Calculated properties

With PET-OMat-S (machine-learned potential), we obtain for Rh3Ru [Pm-3m] a cell volume (Z = 1) of 55.83 Å³.
With DFT-PBEsol, we obtain for Hf3Zr3GaBi2 [P-62m] a cell volume of 195.5 Å³ and a number of atoms in the cell of 9.
Calculations on P4S3Br2 [C2] with r2SCAN+D4 yield a cell volume (Z = 2) of 524.3 Å³ and a volume per atom of 29.13 Å³.
Calculations on Cs2AuAs [Cmcm] with DFT (r2SCAN) yield a cell volume of 591.8 Å³ and a number of formula units Z of 4.